Calculated properties

Formula	Symmetry	Method	Plasma frequency ω$_p$ along a [eV]	Plasma frequency along the b axis [eV]	ω$_p$,c [eV]	Largest principal plasma frequency [eV]
MgNi$_2$Sn	Fm-3m	r²SCAN+rVV10	6.58	6.58	6.58	6.58